{"compound": "O20SrTi11", "space_group": "P-1", "method": "r2SCAN+U", "unit-cell volume (Z = 2) [Å³]": 714.9}
{"compound": "vanadium disulfide (VS2)", "space_group": "Imma", "method": "PBEsol", "cell volume V (12 atoms) [Å³]": 339.8}
{"compound": "CaNdNiO6Ta", "space_group": "P2_1", "method": "r2SCAN+U", "conventional cell volume [Å³]": 241.8, "number of formula units Z": 2, "volume per atom [Å³]": 12.09}
{"compound": "Mg2Se3TeZn2", "space_group": "Cm", "method": "PBEsol", "volume of the unit cell [Å³]": 411.1, "number of atoms in the cell": 16}
{"compound": "AlGa2La", "space_group": "P-3m1", "method": "r2SCAN", "volume of the unit cell (Z = 2) [Å³]": 186.2}
{"compound": "Ca6NZn16", "space_group": "Im-3m", "method": "r2SCAN", "unit cell volume (Z = 2) [Å³]": 817.9}
{"compound": "Fe2Al3Ga", "space_group": "C2", "method": "TPSS", "unit cell volume (12 atoms) [Å³]": 151.7}
{"compound": "Ge5Si2", "space_group": "R3m", "method": "PBEsol", "conventional cell volume (hexagonal axes) [Å³]": 919.6, "number of formula units Z": 6, "volume per atom [Å³]": 21.90}
{"compound": "K2SrSiO4", "space_group": "I-42m", "method": "SOGGA11", "volume of the conventional unit cell (16 atoms) [Å³]": 319.4}
{"compound": "CdPb4S5", "space_group": "I4", "method": "r2SCAN", "unit-cell volume [Å³]": 511.0, "number of atoms in the cell": 20}
{"compound": "Zr2PdAs3", "space_group": "P-4m2", "method": "HISS", "volume of the unit cell (Z = 1) [Å³]": 111.7}
{"compound": "Al2As2GaP", "space_group": "Imm2", "method": "PBEsol", "volume of the conventional unit cell [Å³]": 263.7, "number of atoms in the cell": 12}
{"compound": "hcp cadmium metal", "method": "PBE", "remark": "doubtful: the k-mesh, or the interpolation on it, may be too coarse", "unit cell volume (2 atoms) [Å³]": 45.13, "volume per atom [Å³]": 22.57}
{"compound": "GaIn4Sb5", "space_group": "Imm2", "method": "r2SCAN", "volume of the unit cell [Å³]": 677.7, "number of formula units Z": 2, "volume per atom [Å³]": 33.88}
{"compound": "O5TaV", "space_group": "P4/n", "method": "TPSS", "volume of the conventional unit cell [Å³]": 189.9, "number of atoms in the cell": 14}
{"compound": "In2GaSe3", "space_group": "Immm", "method": "PET-MAD-S 1.6 (machine-learned potential)", "unit cell volume [Å³]": 286.6, "number of formula units Z": 2}
{"compound": "KNi(SO4)F", "space_group": "Pna21", "method": "r2SCAN+U", "unit cell volume (64 atoms) [Å³]": 883.2}
{"compound": "HfTiO4", "space_group": "Pmn21", "method": "PBEsol", "conventional cell volume [Å³]": 111.4, "number of atoms in the cell": 12}
{"compound": "NZn4", "space_group": "Pm-3m", "method": "MACE-MPA-0 (machine-learned potential)", "conventional cell volume (Z = 1) [Å³]": 69.40}
{"compound": "Cr3Ni3Pd", "space_group": "C2/m", "method": "r2SCAN", "cell volume (Z = 4) [Å³]": 345.0}
{"compound": "Zr2Br3Cl", "space_group": "Pm", "method": "r2SCAN+rVV10", "cell volume [Å³]": 144.5, "number of atoms in the cell": 6, "volume per atom [Å³]": 24.09}
{"compound": "Ag3In2Sn3", "space_group": "R-3m", "method": "r2SCAN", "unit cell volume (hexagonal axes) [Å³]": 555.6, "number of formula units Z": 3, "volume per atom [Å³]": 23.15}
{"compound": "L12 Pt3In", "space_group": "Pm-3m", "method": "PBEsol", "unit cell volume [Å³]": 63.65, "number of atoms in the cell": 4}
{"compound": "IrNi2Ta", "space_group": "P4/mmm", "method": "PBEsol", "unit cell volume (Z = 1) [Å³]": 51.69, "volume per atom [Å³]": 12.92}